Simulation summary

tetragonal CoPd3Pt4 intermetallic (I4/mmm) by r²SCAN => plasma frequency 5.73 eV, rms Fermi velocity 4.67 ×10⁵ m/s, resistivity times mean free path 8.27 ×10⁻¹⁶ Ω m², lowest plasma frequency 4.87 eV, highest plasma frequency 6.12 eV, resistivity times mean free path along best axis 7.55 ×10⁻¹⁶ Ω m²
tetragonal MnFeRu2 intermetallic (P4/mmm) by r²SCAN => plasma frequency 3.68 eV, rms Fermi velocity 3.13 ×10⁵ m/s, resistivity times mean free path 12.6 ×10⁻¹⁶ Ω m², lowest plasma frequency 3.50 eV, highest plasma frequency 4.00 eV, resistivity times mean free path along best axis 10.8 ×10⁻¹⁶ Ω m²
tetragonal nickel chromium nitride (NiCrN2) (I-42d) by r²SCAN => plasma frequency 2.79 eV, rms Fermi velocity 3.25 ×10⁵ m/s, resistivity times mean free path 22.2 ×10⁻¹⁶ Ω m², lowest plasma frequency 2.73 eV, highest plasma frequency 2.92 eV, resistivity times mean free path along best axis 20.6 ×10⁻¹⁶ Ω m²
Cu7Zn4Ga (P-1) by r²SCAN => plasma frequency 7.55 eV, rms Fermi velocity 10.1 ×10⁵ m/s, resistivity times mean free path 9.23 ×10⁻¹⁶ Ω m², lowest plasma frequency 6.95 eV, highest plasma frequency 8.16 eV, resistivity times mean free path along best axis 8.26 ×10⁻¹⁶ Ω m²
tetragonal calcium silver aluminum silicide (CaAg4Al8Si) (P4mm) by r²SCAN => plasma frequency 4.76 eV, rms Fermi velocity 7.67 ×10⁵ m/s, resistivity times mean free path 17.9 ×10⁻¹⁶ Ω m², lowest plasma frequency 2.84 eV, highest plasma frequency 5.48 eV, resistivity times mean free path along best axis 14.1 ×10⁻¹⁶ Ω m²
Pd3Ga2 (R-3m) by r²SCAN => plasma frequency 6.21 eV, rms Fermi velocity 10.9 ×10⁵ m/s, resistivity times mean free path 14.1 ×10⁻¹⁶ Ω m², lowest plasma frequency 4.57 eV, highest plasma frequency 6.89 eV, resistivity times mean free path along best axis 11.7 ×10⁻¹⁶ Ω m²
tetragonal plutonium manganese ruthenium silicide (PuMnRuSi2) (I-4m2) by r²SCAN => plasma frequency 2.20 eV, rms Fermi velocity 2.22 ×10⁵ m/s, resistivity times mean free path 25.7 ×10⁻¹⁶ Ω m², lowest plasma frequency 1.23 eV, highest plasma frequency 2.55 eV, resistivity times mean free path along best axis 19.7 ×10⁻¹⁶ Ω m²
Ca2Rh3GaGe4 (P-4m2) by r²SCAN => plasma frequency 4.59 eV, rms Fermi velocity 5.29 ×10⁵ m/s, resistivity times mean free path 12.9 ×10⁻¹⁶ Ω m², lowest plasma frequency 2.72 eV, highest plasma frequency 5.28 eV, resistivity times mean free path along best axis 9.84 ×10⁻¹⁶ Ω m²
monoclinic Mg2Ag2Au intermetallic (C2/m) by r²SCAN => plasma frequency 7.40 eV, rms Fermi velocity 12.0 ×10⁵ m/s, resistivity times mean free path 11.1 ×10⁻¹⁶ Ω m², lowest plasma frequency 6.93 eV, highest plasma frequency 7.94 eV, resistivity times mean free path along best axis 10.2 ×10⁻¹⁶ Ω m²
triclinic europium bismuth vanadium oxide (EuBiVO5) (P-1) by r²SCAN => plasma frequency 0.29 eV, rms Fermi velocity 0.42 ×10⁵ m/s, resistivity times mean free path 317 ×10⁻¹⁶ Ω m², lowest plasma frequency 0.20 eV, highest plasma frequency 0.40 eV, resistivity times mean free path along best axis 201 ×10⁻¹⁶ Ω m²
hexagonal YPd3Ga2 intermetallic (P6/mmm) by r²SCAN => plasma frequency 5.57 eV, rms Fermi velocity 6.47 ×10⁵ m/s, resistivity times mean free path 11.3 ×10⁻¹⁶ Ω m², lowest plasma frequency 3.96 eV, highest plasma frequency 7.86 eV, resistivity times mean free path along best axis 6.77 ×10⁻¹⁶ Ω m²
Zr5NbRu4 (P4/mmm) by r²SCAN => plasma frequency 4.27 eV, rms Fermi velocity 5.21 ×10⁵ m/s, resistivity times mean free path 14.7 ×10⁻¹⁶ Ω m², lowest plasma frequency 3.12 eV, highest plasma frequency 4.74 eV, resistivity times mean free path along best axis 11.8 ×10⁻¹⁶ Ω m²
orthorhombic Ca4Pd3Zn intermetallic (Pmm2) by r²SCAN => plasma frequency 3.73 eV, rms Fermi velocity 5.22 ×10⁵ m/s, resistivity times mean free path 20.5 ×10⁻¹⁶ Ω m², lowest plasma frequency 3.14 eV, highest plasma frequency 4.44 eV, resistivity times mean free path along best axis 15.1 ×10⁻¹⁶ Ω m²
monoclinic La6SbP2Te3 (C2/m) by r2SCAN+rVV10 => plasma frequency 2.49 eV, rms Fermi velocity 4.44 ×10⁵ m/s, resistivity times mean free path 37.4 ×10⁻¹⁶ Ω m², lowest plasma frequency 2.16 eV, highest plasma frequency 2.89 eV, resistivity times mean free path along best axis 27.8 ×10⁻¹⁶ Ω m²
monoclinic CaZn3Ga2 intermetallic (C2/m) by r²SCAN => plasma frequency 4.66 eV, rms Fermi velocity 7.27 ×10⁵ m/s, resistivity times mean free path 17.9 ×10⁻¹⁶ Ω m², lowest plasma frequency 3.23 eV, highest plasma frequency 5.89 eV, resistivity times mean free path along best axis 11.9 ×10⁻¹⁶ Ω m²
orthorhombic lanthanum gold antimonide (La2AuSb) (Cmcm) by r2SCAN+rVV10 => plasma frequency 2.65 eV, rms Fermi velocity 3.73 ×10⁵ m/s, resistivity times mean free path 28.7 ×10⁻¹⁶ Ω m², lowest plasma frequency 1.16 eV, highest plasma frequency 3.18 eV, resistivity times mean free path along best axis 20.4 ×10⁻¹⁶ Ω m²